DFT results

Crystal; Method; Remark; Result
amorphous Hf0.44Zr0.32Al0.16Ta0.08O1.96; r2SCAN+rVV10; a learned potential made the glass; "harmonic specific heat at 500 K 0.412 J/(g K); harmonic specific heat at 600 K 0.427 J/(g K)"
amorphous yttrium hafnium oxynitride (Y0.55Hf0.45O1.109N0.41); r2SCAN+rVV10; a learned potential made the glass; "harmonic specific heat at 500 K 0.374 J/(g K); harmonic specific heat at 600 K 0.384 J/(g K)"
amorphous Ta0.73Ti0.17Si0.1O2.37; r2SCAN+rVV10; a learned potential made the glass; "harmonic specific heat at 500 K 0.402 J/(g K); harmonic specific heat at 600 K 0.418 J/(g K)"
amorphous silicon lanthanum oxynitride (Si0.61La0.39O1.313N0.328); r2SCAN+rVV10; a learned potential made the glass; "harmonic specific heat at 100 K 0.190 J/(g K); harmonic specific heat at 150 K 0.280 J/(g K); harmonic specific heat at 200 K 0.351 J/(g K); harmonic specific heat at 250 K 0.409 J/(g K); harmonic specific heat at 300 K 0.456 J/(g K); harmonic specific heat at 400 K 0.523 J/(g K)"
melt-quenched amorphous Si0.5C0.5:H (24 at.% H, 1.773 g/cc); r2SCAN+rVV10; a learned potential made the glass; "harmonic specific heat at 100 K 0.195 J/(g K); harmonic specific heat at 150 K 0.371 J/(g K); harmonic specific heat at 200 K 0.544 J/(g K); harmonic specific heat at 250 K 0.701 J/(g K); harmonic specific heat at 300 K 0.834 J/(g K); harmonic specific heat at 400 K 1.03 J/(g K)"
amorphous Mo51Y20Zr17Al12; r²SCAN; a learned potential made the glass; "harmonic specific heat at 100 K 0.193 J/(g K); harmonic specific heat at 150 K 0.238 J/(g K); harmonic specific heat at 200 K 0.259 J/(g K); harmonic specific heat at 250 K 0.270 J/(g K); harmonic specific heat at 300 K 0.276 J/(g K); harmonic specific heat at 400 K 0.283 J/(g K)"
amorphous Ge0.5Te0.35Sb0.1Sn0.05; r2SCAN+rVV10; a learned potential made the glass; "harmonic specific heat at 100 K 0.189 J/(g K); harmonic specific heat at 150 K 0.218 J/(g K); harmonic specific heat at 200 K 0.231 J/(g K); harmonic specific heat at 250 K 0.238 J/(g K); harmonic specific heat at 300 K 0.242 J/(g K); harmonic specific heat at 400 K 0.246 J/(g K)"
amorphous Se0.79Si0.15As0.06; r2SCAN+rVV10; a learned potential made the glass; "harmonic specific heat at 500 K 0.340 J/(g K); harmonic specific heat at 600 K 0.343 J/(g K)"
amorphous silicon oxynitride (SiO0.511N0.992); r2SCAN+rVV10; a learned potential made the glass; "harmonic specific heat at 500 K 0.958 J/(g K); harmonic specific heat at 600 K 1.03 J/(g K)"
amorphous S0.5Te0.37Sb0.08Ge0.05; r2SCAN+rVV10; a learned potential made the glass; "harmonic specific heat at 500 K 0.317 J/(g K); harmonic specific heat at 600 K 0.319 J/(g K)"
amorphous Ge0.44S0.3Si0.13Te0.13; r2SCAN+rVV10; a learned potential made the glass; "harmonic specific heat at 500 K 0.387 J/(g K); harmonic specific heat at 600 K 0.392 J/(g K)"
amorphous Zn0.53In0.34Al0.13O1.24; r2SCAN+rVV10; a learned potential made the glass; "harmonic specific heat at 500 K 0.520 J/(g K); harmonic specific heat at 600 K 0.536 J/(g K)"
amorphous aluminum hafnium silicon oxynitride (Al0.52Hf0.38Si0.1O0.696N0.696); r2SCAN+rVV10; a learned potential made the glass; "harmonic specific heat at 100 K 0.133 J/(g K); harmonic specific heat at 150 K 0.212 J/(g K); harmonic specific heat at 200 K 0.282 J/(g K); harmonic specific heat at 250 K 0.338 J/(g K); harmonic specific heat at 300 K 0.382 J/(g K); harmonic specific heat at 400 K 0.443 J/(g K)"
amorphous indium zinc tin oxide (Zn/(In+Zn+Sn) = 0.39, Sn/(In+Zn+Sn) = 0.18); r2SCAN+rVV10; a learned potential made the glass; "harmonic specific heat at 500 K 0.459 J/(g K); harmonic specific heat at 600 K 0.472 J/(g K)"
amorphous aluminum silicon oxynitride (Al0.5Si0.5O0.7N0.7); r2SCAN+rVV10; a learned potential made the glass; "harmonic specific heat at 500 K 0.984 J/(g K); harmonic specific heat at 600 K 1.05 J/(g K)"
amorphous Zr0.54Ti0.21Fe0.18Ni0.07; r²SCAN; a learned potential made the glass; "harmonic specific heat at 500 K 0.334 J/(g K); harmonic specific heat at 600 K 0.335 J/(g K)"
amorphous Ge0.29Se0.27As0.22S0.22; r2SCAN+rVV10; a learned potential made the glass; "harmonic specific heat at 500 K 0.368 J/(g K); harmonic specific heat at 600 K 0.371 J/(g K)"
amorphous silicon-boron (89 at.% Si and 11 at.% B, ρ = 2.267 g/cm³); r2SCAN+rVV10; a learned potential made the glass; "harmonic specific heat at 100 K 0.306 J/(g K); harmonic specific heat at 150 K 0.480 J/(g K); harmonic specific heat at 200 K 0.609 J/(g K); harmonic specific heat at 250 K 0.697 J/(g K); harmonic specific heat at 300 K 0.758 J/(g K); harmonic specific heat at 400 K 0.831 J/(g K)"
amorphous Sn47In40Ga13 oxide; r2SCAN+rVV10; a learned potential made the glass; "harmonic specific heat at 500 K 0.442 J/(g K); harmonic specific heat at 600 K 0.456 J/(g K)"
amorphous Ti83Ta17 oxide; r2SCAN+rVV10; a learned potential made the glass; "harmonic specific heat at 500 K 0.649 J/(g K); harmonic specific heat at 600 K 0.674 J/(g K)"
amorphous Si29Te39S32; r2SCAN+rVV10; a learned potential made the glass; "harmonic specific heat at 100 K 0.204 J/(g K); harmonic specific heat at 150 K 0.253 J/(g K); harmonic specific heat at 200 K 0.285 J/(g K); harmonic specific heat at 250 K 0.307 J/(g K); harmonic specific heat at 300 K 0.321 J/(g K); harmonic specific heat at 400 K 0.339 J/(g K)"
amorphous Si0.94B0.06Ox; r2SCAN+rVV10; a learned potential made the glass; "harmonic specific heat at 100 K 0.261 J/(g K); harmonic specific heat at 150 K 0.410 J/(g K); harmonic specific heat at 200 K 0.537 J/(g K); harmonic specific heat at 250 K 0.645 J/(g K); harmonic specific heat at 300 K 0.737 J/(g K); harmonic specific heat at 400 K 0.880 J/(g K)"
amorphous B0.56Si0.23Ca0.21O1.51; r2SCAN+rVV10; "a learned potential made the glass; the cells have voids"; "harmonic specific heat at 500 K 1.06 J/(g K); harmonic specific heat at 600 K 1.13 J/(g K)"
amorphous Si0.58Ba0.26Zr0.16O1.74; r2SCAN+rVV10; a learned potential made the glass; "harmonic specific heat at 500 K 0.604 J/(g K); harmonic specific heat at 600 K 0.635 J/(g K)"